First-principles data

Crystal, Space group, Functional, Mean Bader charge on rubidium atoms [e], Mean Bader charge on lead atoms [e], Mean Bader charge on plutonium atoms [e], Mean Bader charge on tellurium atoms [e]
PuPbRb₂Te₄, P2/m, r2SCAN+rVV10, 0.78, 0.79, 1.65, -1.00